At the r2SCAN meta-GGA level, V6CrMn [Cmmm] shows a unit cell volume (16 atoms) of 201.0 Å³. At the PET-OMat-S (machine-learned potential) level, Ru₂MnPt₃Ni₂ [Cmmm, #65] shows a unit cell volume of 218.1 Å³, a number of atoms in the cell of 16 and a volume per atom of 13.63 Å³. At the r2SCAN+U+rVV10 level, MnBr₂ [Pbcn, #60] shows a unit cell volume of 311.4 Å³, a number of atoms in the cell of 12 and a volume per atom of 25.95 Å³. At the r2SCAN meta-GGA level, Ga2BiAsO8 [Cmmm] shows a unit cell volume of 253.7 Å³ and a number of atoms in the cell of 24. At the r2SCAN meta-GGA level, Ba6Se5 [C2/m] shows a unit cell volume of 878.6 Å³ and a number of atoms in the cell of 22. At the rMS-RPBEl level, MnBi₂O₆ [P3̄1m, #162] (remark: not the ground state) shows a unit cell volume of 115.8 Å³ and a number of atoms in the cell of 9. At the r2SCAN meta-GGA level, LiCa₃OsO₆ [R3̄c, #167] shows a unit cell volume (hexagonal axes) of 797.3 Å³ and a number of formula units Z of 6. According to r2SCAN meta-GGA, Ti₂Ta₄C₃S₃ [C2/c, #15] has a unit cell volume of 636.5 Å³ and a number of formula units Z of 4.